formula  symmetry  system  method  remark  result  lab value
orthorhombic V<sub>2</sub>N  Pnnm  -  HSE06 hybrid DFT  -  volume 10.1 Å³ per atom  -
triclinic KVHBP<sub>2</sub>O<sub>9</sub>  P-1  -  r2SCAN+U  -  elastic constant (C24) -5.6 GPa; elastic constant (C25) 5.8 GPa; elastic constant (C26) -3.8 GPa; elastic constant (C34) -17.4 GPa; elastic constant (C35) 7.0 GPa; elastic constant (C36) -5.2 GPa  -
tetragonal Al<sub>2</sub>PN  P4/mmm  -  PET-OMAD-S (machine-learned potential)  -  highest zone-centre vibration of the computed cell 548.6 cm⁻¹  -
tetragonal MgGa<sub>2</sub>SiAs<sub>4</sub>  I-42m  antisite magnesium on the gallium sublattice  r2SCAN with HSE06 band edges  -  transition level above valence band (0/-1) 0.04 eV; transition level below conduction band (0/-1) 1.51 eV  -
rutile SnO<sub>2</sub>  P4<sub>2</sub>/mnm  oxygen-site fluorine next to a tin vacancy  HSE06 hybrid DFT  the host may rearrange around F_O–v_Sn(0); F_O–v_Sn can rearrange into a lower defect  transition level above valence band (0/-2) 1.95 eV; transition level below conduction band (0/-2) 0.89 eV  -
4Hb-TaS<sub>2</sub>  P6<sub>3</sub>/mmc  (0001) in-plane biaxial strain of -1%  r2SCAN+D3(BJ)  -  lattice constant a 3.308 Å; lattice constant c 23.85 Å; density 7.203 g/cm³; mean distance to the nearest neighbour 2.457 Å; shortest distance from S to its first shell of neighbours 2.453 Å; longest distance from S to its first shell of neighbours 2.461 Å  unstrained TaS2 (4Hb, P63/mmc): a = 3.332, c = 23.62 Å; unstrained TaS2 (hexagonal, P63/mmc): density = 6.86 g/cm³
Pd6Sn2Te  P-62m  -  r2SCAN meta-GGA  -  mean Bader charge (Pd) -0.27 e; mean Bader charge (Sn) 0.68 e; mean Bader charge (Te) 0.25 e  -
orthorhombic NiSO<sub>4</sub>  Cmcm  -  r2SCAN+U  -  electrons per atom (filled shells, Ni 3d) 8.2; band centre from the valence band top (filled shells, Ni 3d) -2.74 eV; electrons per atom (filled shells, S 3p) 1.2; band centre from the valence band top (filled shells, S 3p) -6.79 eV; electrons per atom (filled shells, O 2p) 4.9; band centre from the valence band top (filled shells, O 2p) -3.59 eV  -
tetragonal La<sub>2</sub>AgCuO<sub>2</sub>S<sub>2</sub>  P-4m2  n-type conduction  r2SCAN + spin-orbit coupling  -  Seebeck coefficient at 900 K (doping 1e+18 per cm³) -530 μV/K; Seebeck coefficient at 900 K (doping 1e+19 per cm³) -334 μV/K; Seebeck coefficient at 900 K (doping 1e+20 per cm³) -156 μV/K; Seebeck coefficient at 900 K (doping 1e+21 per cm³) -49 μV/K  -
chalcopyrite ZnSiP<sub>2</sub>  -  -  r2SCAN shifted to the HSE06 gap  -  refractive index at 589 nm (across c) 3.28; refractive index at 589 nm (along c) 3.31  refractive index = 3.31 (at 600 nm, in the basal plane, 300 K)
tetragonal Nb<sub>2</sub>Rh<sub>9</sub>Ga  P4/mmm  -  r2SCAN meta-GGA  -  nearest neighbours (Nb–Rh) 2.68 Å; nearest neighbours (Rh–Ga) 2.71 Å; nearest neighbours (Rh–Rh) 2.71 Å  -
orthorhombic Fe<sub>5</sub>Hg  Cmmm  -  r2SCAN meta-GGA  -  net moment 2.31 μB per atom  -
hexagonal Ga<sub>2</sub>O<sub>3</sub>  P6<sub>3</sub>/mmc  at a temperature of 300 K  r2SCAN meta-GGA  -  frequency below which heat is carried in 100 nm grains (50%) 136 cm-1; frequency below which heat is carried in 100 nm grains (90%) 298 cm-1  -
monoclinic MgZn<sub>2</sub>TeO<sub>6</sub>  C2/c  at a temperature of 600 K  r2SCAN meta-GGA  -  median free path (heat carriers) 14 nm; median speed (heat carriers) 2.8 km/s; median lifetime (heat carriers) 4.6 ps  -
interstitial F at the Ti(0001)/4H-SiC(0001) interface  -  impurity sheet density 3.05×10¹⁴ cm⁻²  r2SCAN meta-GGA  the cell has a built-in field; a lone dopant may differ; an idealized interface; this method failed its lab check on Si and Ge  electron barrier 0.96 eV; hole barrier 1.64 eV  -
triclinic Ag<sub>2</sub>PdAlF<sub>6</sub>  P-1  -  r2SCAN meta-GGA  -  mean electron mass 0.92 electron masses  -
tetragonal MgPt  P4/mmm  -  r2SCAN meta-GGA  -  permittivity at 633 nm (ε1) -9.6; permittivity at 633 nm (ε2) 18  -
triclinic C<sub>20</sub>H<sub>44</sub>Li<sub>2</sub>N<sub>4</sub>(1 0 -1)  P-1  H (out of C<sub>2</sub>H<sub>3</sub>) termination above H, H, CH, H, H, C<sub>2</sub>H<sub>2</sub> (out of C<sub>2</sub>H<sub>3</sub>) and H, from the bulk band edges  r2SCAN+rVV10  -  surface electron affinity 0.24 eV  -
trigonal CaZn<sub>2</sub>As<sub>2</sub>  P-3m1  arsenic vacancy  r2SCAN with HSE06 band edges  -  zero phonon line (hole capture at charge 0) 0.78 eV; relaxation energy (hole capture at charge 0) 0.28 eV; mean phonon energy (hole capture at charge 0) 19 meV; lower bound on the Huang Rhys factor (hole capture at charge 0) 14.6; classical barrier to nonradiative capture (hole capture at charge 0) 0.23 eV; emission peak if radiative (hole capture at charge 0) 0.50 eV  -
monoclinic LiYSiO<sub>4</sub>  P2<sub>1</sub>/c  at a temperature of 300 K  r2SCAN meta-GGA  -  median free path (heat carriers) 42 nm; median speed (heat carriers) 3.4 km/s; median lifetime (heat carriers) 9.8 ps  -
triclinic C<sub>14</sub>H<sub>16</sub>AlNS<sub>2</sub>  P-1  -  r2SCAN+rVV10  -  electron mass (at 15° from c) 12 m_e; electron mass (at 19° from the normal to the ac plane) 47 m_e  -
rhombohedral Rb<sub>2</sub>BaP<sub>2</sub>O<sub>7</sub>  R32  -  r2SCAN meta-GGA  -  energy of formation -2.65 eV per atom  -
Hf6Co5  Immm  -  r2SCAN meta-GGA  -  resistivity times mean free path along worst axis 27.1 ×10⁻¹⁶ Ω m²; spin polarisation of current 21 %  -
2H-LaBr<sub>2</sub>  -  -  r2SCAN+rVV10  -  gap slope with pressure -41.1 meV/GPa; calculated gap slope with log volume 0.80 eV; calculated least direct gap slope with log volume 0.16 eV; log moment slope with log volume 0.02; hydrostatic bulk modulus 19.5 GPa  -